First-principles data

Within r2SCAN with HSE06 band edges, a tungsten-for-tantalum substitution (W(Ta)) in beta-tantalum oxynitride (P21/c, No. 14) is found to have a number of unpaired electrons per defect of charge +1 of 0.00, a number of unpaired electrons per defect of charge 0 of 1 and a number of unpaired electrons per defect of charge -1 of 2.